orthorhombic C5H4O3N2 in Cmc21, No. 36; r2SCAN+rVV10; mean Bader atomic volume of carbon: 7.1 Å³; mean Bader atomic volume of hydrogen: 3.7 Å³; mean Bader atomic volume of oxygen: 16.8 Å³; mean Bader atomic volume of nitrogen: 12.7 Å³
Mn2CrO6 in P-31m; r2SCAN+U; mean Bader atomic volume of manganese: 6.5 Å³; mean Bader atomic volume of chromium: 7.2 Å³; mean Bader atomic volume of oxygen: 10.5 Å³
NaLiSn2I6 in R3; r2SCAN+rVV10; mean Bader atomic volume of sodium: 9.9 Å³; mean Bader atomic volume of lithium: 4.3 Å³; mean Bader atomic volume of tin: 25.5 Å³; mean Bader atomic volume of iodine: 50.8 Å³
monoclinic Ca2Rh2As (calcium rhodium arsenide) in C2/c, No. 15; r²SCAN; mean Bader atomic volume of calcium: 14.0 Å³; mean Bader atomic volume of rhodium: 25.1 Å³; mean Bader atomic volume of arsenic: 23.4 Å³
triclinic Ca3Cr3N5 (calcium chromium nitride) in P-1, No. 2; r²SCAN; mean Bader atomic volume of calcium: 12.9 Å³; mean Bader atomic volume of chromium: 9.8 Å³; mean Bader atomic volume of nitrogen: 15.6 Å³
hexagonal Br2H12Sr7 in P-6, No. 174; r²SCAN; mean Bader atomic volume of strontium: 18.9 Å³; mean Bader atomic volume of hydrogen: 12.6 Å³; mean Bader atomic volume of bromine: 33.2 Å³
orthorhombic Sr-Ag-Ga compound SrAg4Ga in Cmmm, No. 65; r²SCAN; mean Bader atomic volume of strontium: 19.7 Å³; mean Bader atomic volume of silver: 21.8 Å³; mean Bader atomic volume of gallium: 19.4 Å³
rhombohedral Ba-Sr-Pd-Al compound BaSrPdAl in R3m, No. 160; r2SCAN+rVV10; mean Bader atomic volume of barium: 43.2 Å³; mean Bader atomic volume of strontium: 40.0 Å³; mean Bader atomic volume of palladium: 38.5 Å³; mean Bader atomic volume of aluminum: 22.2 Å³
monoclinic Y-Rh-Zn compound YRhZn3 in P21/m, No. 11; r²SCAN; mean Bader atomic volume of yttrium: 15.2 Å³; mean Bader atomic volume of rhodium: 21.6 Å³; mean Bader atomic volume of zinc: 15.9 Å³
tetragonal Sr-Zn-Ga compound Sr5Zn4Ga in P4/mmm, No. 123; r²SCAN; mean Bader atomic volume of strontium: 21.9 Å³; mean Bader atomic volume of zinc: 36.3 Å³; mean Bader atomic volume of gallium: 38.2 Å³
tetragonal Sc-Au-Ga compound Sc2AuGa in P4/mmm, No. 123; r²SCAN; mean Bader atomic volume of scandium: 11.6 Å³; mean Bader atomic volume of gold: 27.6 Å³; mean Bader atomic volume of gallium: 25.8 Å³
rhombohedral ordered K0.8Na0.2F in R-3m, No. 166; r²SCAN; mean Bader atomic volume of potassium: 19.0 Å³; mean Bader atomic volume of sodium: 9.0 Å³; mean Bader atomic volume of fluorine: 17.7 Å³
monoclinic Sc-Zn-Al compound Sc3Zn2Al2 in C2/m, No. 12; r²SCAN; mean Bader atomic volume of scandium: 12.8 Å³; mean Bader atomic volume of zinc: 21.4 Å³; mean Bader atomic volume of aluminum: 23.3 Å³
orthorhombic Mg-Pd-Zn compound MgPdZn2 in Pmmn, No. 59; r²SCAN; mean Bader atomic volume of magnesium: 5.5 Å³; mean Bader atomic volume of palladium: 22.2 Å³; mean Bader atomic volume of zinc: 16.0 Å³
triclinic C24H30Cl2N6Pd in P-1, No. 2; r2SCAN+rVV10; mean Bader atomic volume of nitrogen: 13.0 Å³; mean Bader atomic volume of hydrogen: 6.6 Å³; mean Bader atomic volume of palladium: 18.4 Å³; mean Bader atomic volume of carbon: 9.7 Å³; mean Bader atomic volume of chlorine: 30.2 Å³
tetragonal Y2RuPd3Si4 (yttrium ruthenium palladium silicide) in P-4m2, No. 115; r²SCAN; mean Bader atomic volume of yttrium: 14.9 Å³; mean Bader atomic volume of ruthenium: 19.5 Å³; mean Bader atomic volume of palladium: 18.7 Å³; mean Bader atomic volume of silicon: 15.4 Å³